## FeO in C2/c
r2SCAN+U results
elastic tensor component C44: 61.4 GPa
elastic tensor component C55: 70.5 GPa
elastic tensor component C66: 53.2 GPa
elastic tensor component C15: 3.7 GPa
elastic tensor component C25: 19.4 GPa
elastic tensor component C35: 29.7 GPa

## ZnKB3O6 in P-1
r2SCAN results
elastic tensor component C45: 15.1 GPa
elastic tensor component C46: -1.8 GPa
elastic tensor component C56: -4.2 GPa

## Ga2Cu2MgSc in P-3m1
r2SCAN results
elastic tensor component C11: 195 GPa
elastic tensor component C12: 59.9 GPa
elastic tensor component C13: 37.0 GPa
elastic tensor component C33: 123 GPa
elastic tensor component C44: 36.6 GPa
elastic tensor component C14: -1.9 GPa

## Ir2La3Si4 in C2/m
r2SCAN results
elastic tensor component C46: 2.1 GPa

## ordered W0.75Mo0.25 in Immm
r2SCAN results
elastic tensor component C44: 175 GPa
elastic tensor component C55: 141 GPa
elastic tensor component C66: 140 GPa

## Sr2C3 in Fdd2
r2SCAN results
remark: elastically unstable
elastic tensor component C44: -3.4 GPa
elastic tensor component C55: 13.8 GPa
elastic tensor component C66: 45.8 GPa

## Al8Cu4Ba in I4/mmm
r2SCAN results
elastic tensor component C11: 181 GPa
elastic tensor component C12: 48.7 GPa
elastic tensor component C13: 48.5 GPa
elastic tensor component C33: 192 GPa
elastic tensor component C44: 65.3 GPa
elastic tensor component C66: 58.6 GPa

## GaSc3O in C2/c
r2SCAN results
elastic tensor component C46: 10.5 GPa

## Ni7Ba2F18 in P-1
r2SCAN+U results
elastic tensor component C24: -7.4 GPa
elastic tensor component C25: -1.0 GPa
elastic tensor component C26: -6.0 GPa
elastic tensor component C34: 1.9 GPa
elastic tensor component C35: -6.2 GPa
elastic tensor component C36: 1.1 GPa

## Ag2RuLa8C in P-1
r2SCAN results
elastic tensor component C45: 2.8 GPa
elastic tensor component C46: 1.1 GPa
elastic tensor component C56: 0.8 GPa

## ordered Ba0.2Sr0.8S in Immm
r2SCAN+rVV10 results
elastic tensor component C44: 24.9 GPa
elastic tensor component C55: 51.3 GPa
elastic tensor component C66: 24.9 GPa

## BaSr4Pd in C2/c
r2SCAN results
elastic tensor component C46: 1.3 GPa